DFT results

compound & space group & case & functional & remark & result \\
\hline
BaMg5Sb4 & P-3m1 & - & r²SCAN + spin-orbit coupling & The undoped crystal's own electrons and holes change the coefficient by 10 μV/K or more up to 10¹⁸ per cm³ at 600 K and up to 10¹⁹ at 900 K, and the second set's often at heavier doping and lower temperature too. Those values, of which some even have their sign reversed, hang on the gap, and on giving electrons and holes the same relaxation time. r2SCAN usually makes a gap too narrow. HSE06 gives these bands a gap of 0.65 eV & intrinsic Seebeck coefficient at 600 K -155 uV/K; intrinsic Seebeck coefficient at 900 K -172 uV/K \\
HgSn4Se8 & R-3m & - & r²SCAN+rVV10 & - & abs. cross section per particle volume (small sphere in water, 400–700 nm) 6.9 μm²/μm³; abs. cross section per particle volume (small sphere in water, 700–1350 nm) 12 μm²/μm³ \\
BaPtSn$_2$ & Cmcm & - & r2SCAN & - & calculated E$_{gap}$ 0.00 eV \\
BaBr$_2$·H$_2$O & Pnma & - & r²SCAN shifted to the HSE06 gap & - & refractive index for 589 nm light polarised parallel to the a-axis 1.80; refractive index along the b axis at 589 nm 1.80; c-axis refractive index at 589 nm 1.81 \\
GaTeI & Pnnm & - & HSE06 & - & calculated smallest valence-to-conduction band separation at the same k-point 2.37 eV; bandgap calculated with spin–orbit coupling (SOC) 2.15 eV \\
K$_4$Pa$_3$SnO$_{12}$ & Im-3m & - & r2SCAN & - & magnetization 0.037 T; spin polarisation at the Fermi level -92 % \\
In$_2$AlGaS$_4$ & C2 & pressure: 6 GPa & r2SCAN & doubtful: the cell's symmetry or starting geometry may have kept it from a lower structure & calculated E$_{gap}$ 0.00 eV \\
Y$_5$In & Cmmm & - & r2SCAN & - & electron occupation of the 4d subshell per yttrium atom 2.0; yttrium 4d band centre (filled states only, Fermi level at zero) -1.07 eV; electron occupation of the 5s subshell per indium atom 1.2; indium 5s band centre (filled states only, Fermi level at zero) -5.58 eV; electron occupation of the 5p subshell per indium atom 2.6; indium 5p band centre (filled states only, Fermi level at zero) -1.63 eV \\
cubic Ge(100)/cubic ErNiSb(100) stack & - & - & r²SCAN+rVV10 & - & work of interfacial separation 1.83 J/m^2; shortest nearest-neighbour distance across the interface 2.22 Å; interfacial dipole shift 0.73 eV \\
PtO$_2$ & P6$_3$mc & - & r²SCAN+rVV10 & - & E$_{exf}$ 28.6 meV/Å^2; energy of exfoliation 80 meV atom⁻¹; monolayer ionization energy 7.29 eV \\
YSeS & P2$_1$/c & - & r2SCAN & - & CIELAB lightness L* 73; CIELAB a* -3; b* 15; chroma (C*$_{ab}$) 16 \\
SrTiVO$_5$ & C2/c & - & r²SCAN+U & - & formation energy relative to the convex hull 53 meV atom⁻¹; mass density 4.26 g/cc \\
Ni$_5$ZnTe & P4/mmm & - & r2SCAN & - & abs. cross section per particle volume (small sphere in water, 400–700 nm) 20 μm²/μm³; abs. cross section per particle volume (small sphere in water, 700–1350 nm) 3.2 μm²/μm³ \\
ZnCoFe$_4$O$_8$ & F-43m & - & HSE06 & - & ion-clamped dielectric constant 4.90; optical refractive index 2.21; refractive index anisotropy (Δn) 0.000; electronic zero-frequency reflectivity R(0) 0.143; electronic polarizability α$_e$ 20.4 Å³ per formula unit \\
TaAuZn2 & P4/mmm & - & r2SCAN & - & single-crystal elastic constant C11 257 GPa; single-crystal elastic constant C12 97.7 GPa; single-crystal elastic constant C13 128 GPa; single-crystal elastic constant C33 179 GPa; single-crystal elastic constant C44 83.3 GPa; single-crystal elastic constant C66 29.2 GPa \\
SrSb$_2$O$_4$ & C2/m & hole-type charge carriers & HSE06 + spin-orbit coupling & - & S at carrier concentration 1e+18 cm⁻³ and T = 300 K 596 uV/K; S at carrier concentration 1e+19 cm⁻³ and T = 300 K 398 uV/K; S at carrier concentration 1e+20 cm⁻³ and T = 300 K 202 uV/K; S at carrier concentration 1e+21 cm⁻³ and T = 300 K 49 uV/K \\